Computed values

| Formula | Space group | Functional | Result |
|---|---|---|---|
| CdZnTe2 | R3m | optB88-vdW | unit cell volume (hexagonal axes) 396.4 Å³; number of formula units Z 3 |
| Sr2ZrHfO6 | P4/mmm | SevenNet-l3i5 (machine-learned potential) | unit cell volume (10 atoms) 144.9 Å³ |
| SrPbMnBr6 | P-31c | r2SCAN+U+rVV10 | unit cell volume 591.7 Å³; number of formula units Z 2 |
| CaNi2Ga2 | I4/mmm | MACE-MPA-0 (machine-learned potential) | unit cell volume (Z = 2) 171.0 Å³ |
| Ca3AlP3 | Pnma | r2SCAN+rVV10 | unit cell volume (Z = 4) 631.1 Å³ |
| NdFe2Si2 | I4/mmm | PBEsol | unit cell volume (10 atoms) 148.4 Å³; volume per atom 14.84 Å³ |
| Mg2CdHgSe4 | I-4 | r2SCAN | unit cell volume 442.6 Å³; number of atoms in the cell 16 |
| Cs2IrF6 | P-3m1 | BLYP | unit cell volume (Z = 1) 182.6 Å³ |